Calculations on monoclinic Cs₂Rb₃IO₆ (No. 12) with DFT (r2SCAN) yield an electric field gradient V_zz at Cs of -17.5 ×10²¹ V/m², a (V_xx − V_yy)/V_zz at the Cs site of 0.68, an unsigned quadrupole coupling constant (QCC) of Cs of 1.45 MHz, a highest zero-field quadrupole resonance frequency of the Cs nuclei of 0.295 MHz, an electric field gradient V_zz at I of 0.43 ×10²¹ V/m² and a (V_xx − V_yy)/V_zz at the I site of 0.72.
Calculations on orthorhombic Cs₂CaMgAs₂ (No. 72) with hybrid DFT (HSE06) yield a computed bandgap of 2.1 eV.
Calculations on Lu7Te (Cmcm) with DFT (r2SCAN) yield an ε_2^inter(0.5 eV) of 51, an ε_2^inter(0.75 eV) of 28, an ε_2^inter(1 eV) of 19, an ε_2^inter(1.25 eV) of 20, an ε_2^inter(1.5 eV) of 21 and an ε_2^inter(2 eV) of 17.
Calculations on a Se interstitial in rhombohedral Mg₄ZnSe₅ (No. 160) with r2SCAN+rVV10 with HSE06 band edges (remark: further charges may be stable) yield a no-phonon line energy for electron trapping by the defect in charge state +2 of 2.68 eV, a lattice reorganization energy λ (e⁻ capture, initial q = +2) of 1.22 eV, an average phonon energy ⟨ħω⟩ for electron trapping at a defect of charge +2 of 19 meV, a configuration-coordinate crossing-point barrier for electron capture by the +2 charge state of 0.44 eV, a peak photon energy emitted if electron capture by the +2 charge state is radiative of 1.46 eV and a FWHM at 300 K of the luminescence from electron capture by a centre of charge +2 of 0.61 eV.
Calculations on the (011) surface of Ba3CaSn2 (Ibam) (ending in Sn over Ba, from the bulk band edges) with hybrid DFT (HSE06) yield a VBM depth below vacuum of 3.1 eV.
With DFT (r2SCAN), we obtain for Pu3Pd4 (R-3) a 6d-projected local density of states at the Fermi level per eV per plutonium atom of 0.50, a 5f-projected local density of states at the Fermi level per eV per plutonium atom of 1.05 and a 4d-projected local density of states at the Fermi level per eV per palladium atom of 0.11.
With r2SCAN+rVV10, we obtain for Sr3CaPt (C2/c) an average atomic basin volume of strontium from Bader analysis of 38.9 Å^3, an average atomic basin volume of calcium from Bader analysis of 39.3 Å^3 and an average atomic basin volume of platinum from Bader analysis of 56.7 Å^3.
With DFT (r2SCAN), we obtain for a (111) slab of alpha-Ce (No. 225) a work function φ of 3.3 eV. Measurements on Ce (fcc, Fm-3m) find a work function of 2.84 eV.
Calculations on Tl(HF)2(AsF6) (C2/m) with DFT (r2SCAN) yield a mean Bader charge on thallium atoms of 0.94 e, a mean Bader charge on arsenic atoms of 3.26 e, a mean Bader charge on hydrogen atoms of 0.75 e and a mean Bader charge on fluorine atoms of -0.71 e.
Calculations on La5AgSe8 (I-4) with r2SCAN+rVV10 yield a minimum silver–selenium bond distance d_min of 2.95 Å and a minimum lanthanum–selenium bond distance d_min of 3.00 Å.
With PET-MAD-S 1.6 (machine-learned potential), we obtain for hexagonal CsIrS₂ (No. 194) an average volume per atom of 22 A^3/atom.
With DFT (r2SCAN), we obtain for Mg5Rh4Bi (P4/mmm) a rhodium 4d occupation number per atom of 8.9, a band center ε_4d − E_F of occupied Rh states of -1.82 eV, a bismuth 6s occupation number per atom of 1.9, a band center ε_6s − E_F of occupied Bi states of -11.08 eV, a bismuth 6p occupation number per atom of 3.7 and a band center ε_6p − E_F of occupied Bi states of -3.32 eV.
With r2SCAN+rVV10 shifted to the HSE06 gap, we obtain for rhombohedral CsNaAl₂Cl₈ (No. 148) a zero-frequency electronic refractive index of 1.64, an ε_∞ of 2.67, a n(589 nm) of 1.65, a Δn (long-wavelength limit) of 0.004, a birefringence value (Δn) at λ = 589 nm of 0.005 and a constringence of 53.
With r2SCAN+rVV10, we obtain for ZrSn2F8 (C2/m) (remark: elastically unstable) an elastic stiffness constant C46 of 10.3 GPa.
Calculations on monoclinic Cu₃In₂Cr₄Se₁₂ (No. 12) with DFT (r2SCAN) yield an average atomic basin volume of copper from Bader analysis of 15.4 Å^3, an average atomic basin volume of indium from Bader analysis of 16.1 Å^3, an average atomic basin volume of chromium from Bader analysis of 10.8 Å^3 and an average atomic basin volume of selenium from Bader analysis of 27.3 Å^3.
With DFT (r2SCAN), we obtain for orthorhombic Ni₁₄PtCu (No. 38) a 3d-projected local density of states at the Fermi level per eV per nickel atom of 1.06, a 5d-projected local density of states at the Fermi level per eV per platinum atom of 0.49 and a 3d-projected local density of states at the Fermi level per eV per copper atom of 0.33.